Simulation summary

- tetragonal PdSrSi3 (I4mm): r2SCAN cell volume V (10 atoms) 186.3 Å³
- monoclinic GaCuBeS3 (Cm): r2SCAN unit cell volume (Z = 2) 205.4 Å³, volume per atom 17.11 Å³
- cubic InB3P4 (P-43m): PBE cell volume (Z = 1) 120.0 Å³
- rhombohedral ZrHf5O3 (R3): LDA unit cell volume (hexagonal axes, Z = 3) 396.8 Å³
- tetragonal PbS2 (I4/mcm): SCAN+rVV10 volume of the unit cell 280.5 Å³, number of formula units Z 4
- monoclinic GaBr3 (P21/c): PET-MAD (a learned potential that was trained on r2SCAN), at its own relaxed structure and not DFT's unit cell volume 551.7 Å³, number of formula units Z 4, volume per atom 34.48 Å³
- orthorhombic In2GaSb2Bi (Imm2): WC unit-cell volume 401.9 Å³, number of atoms in the cell 12
- rhombohedral SnLa2Br2 (R-3m): r2SCAN+D3(BJ) volume of the unit cell (hexagonal axes, 15 atoms) 538.0 Å³
- ZrPdSn (F-43m): optB88-vdW volume of the unit cell (Z = 4) 262.2 Å³
- ZrCo5 (F-43m): EAM (force field) unit-cell volume (Z = 4) 301.9 Å³
- monoclinic YLa3Sb3 (C2): r2SCAN+rVV10 volume of the conventional unit cell 870.0 Å³, number of atoms in the cell 28
- cubic LuNaRb2F6 (Fm-3m): r2SCAN unit-cell volume (40 atoms) 673.2 Å³, volume per atom 16.83 Å³
- alpha′-FeCo: PBEsol volume of the unit cell 22.21 Å³, number of formula units Z 1
- orthorhombic SrCm2O4 (Cmcm): r2SCAN unit-cell volume (28 atoms) 452.2 Å³, volume per atom 16.15 Å³
- monoclinic SnZnO3 (C2/m): MACE-MPA-0 (machine-learned potential) cell volume 255.1 Å³, number of atoms in the cell 20, volume per atom 12.76 Å³
- Ag2CuHgF6 (P21/c): r2SCAN+U unit cell volume (Z = 2) 280.6 Å³
- rhombohedral BaCsF3 (R-3): r2SCAN volume of the conventional unit cell (hexagonal axes) 786.6 Å³, number of atoms in the cell 30
- tetragonal GeSi4C5 (I-4): GFN1-xTB (tight binding) unit cell volume 229.2 Å³, number of atoms in the cell 20
- rhombohedral Mn2Ti3SbP6O24 (R3): r2SCAN+U volume of the conventional unit cell (hexagonal axes, Z = 3) 1362 Å³
- tetragonal HgCdSe2 (P-4m2): Stillinger-Weber (force field) volume of the conventional unit cell 111.7 Å³, number of atoms in the cell 4
- β-AlNi: PBE unit cell volume (2 atoms) 24.22 Å³
- SnGeTe2 (R-3m): PBE+D2 conventional cell volume (hexagonal axes) 339.0 Å³, number of formula units Z 3, volume per atom 28.25 Å³
- trigonal ZrCa2Si6 (P-3m1): r2SCAN unit cell volume 175.0 Å³, number of atoms in the cell 9
- orthorhombic AgBaAsO4 (Cmcm): vdW-DF-cx volume of the conventional unit cell 471.7 Å³, number of atoms in the cell 28